Simulation summary

crystal, symmetry, functional, result
monoclinic TiTeSe4, #10, r²SCAN+rVV10, hole DOS effective mass 0.23 m₀; VB effective density of states at 300 K 2.9e+18 cm^-3; energy separation between the two highest valence bands 0.55 eV
triclinic PbZnSn2Cl8, #2, r²SCAN+rVV10, hole DOS effective mass 2.9 m₀; VB effective density of states at 300 K 1.3e+20 cm^-3; energy separation between the two highest valence bands 0.18 eV
monoclinic Mn3In2F8, #12, r²SCAN+U+rVV10, hole DOS effective mass 5.3 m₀; VB effective density of states at 300 K 3.1e+20 cm^-3; ΔE to next VB (same spin) 0.08 eV
monoclinic MnN2O2, #11, r²SCAN+rVV10, hole DOS effective mass 7.1 m₀; VB effective density of states at 300 K 4.8e+20 cm^-3; ΔE to next VB (same spin) 0.15 eV
monoclinic In(SeH)Se, #9, r²SCAN+rVV10, hole DOS effective mass 1.9 m₀; VB effective density of states at 300 K 6.8e+19 cm^-3; energy separation between the two highest valence bands 0.23 eV
Na2Sb5O3(SCN)2F9, P-1, r²SCAN+rVV10, hole DOS effective mass 5.8 m₀; VB effective density of states at 300 K 3.5e+20 cm^-3; energy separation between the two highest valence bands 0.11 eV
monoclinic Zn4(P2Se6)3, #12, r²SCAN+rVV10, hole DOS effective mass 2.1 m₀; VB effective density of states at 300 K 7.6e+19 cm^-3; energy separation between the two highest valence bands 0.11 eV
triclinic BaAsSe2F, #2, r²SCAN+rVV10, hole DOS effective mass 5.0 m₀; VB effective density of states at 300 K 2.8e+20 cm^-3; energy separation between the two highest valence bands 0.02 eV